Simulation summary

B2 Ni1 W2 in Immm; r2SCAN+SOC (remark: The undoped crystal's own electrons and holes change the coefficient by 10 μV/K or more up to 10²¹ per cm³ at 300 K, up to 10²¹ at 600 K and up to 10²¹ at 900 K, and the second set's often at heavier doping and lower temperature too. Those values hang on the overlap, and on giving electrons and holes the same relaxation time. r2SCAN can close a real gap. HSE06 gives these bands no gap); undoped conductivity over relaxation time (c, 300 K): 94 ×10¹⁸ per Ω m s; undoped conductivity over relaxation time (c, 600 K): 110 ×10¹⁸ per Ω m s; undoped conductivity over relaxation time (c, 900 K): 120 ×10¹⁸ per Ω m s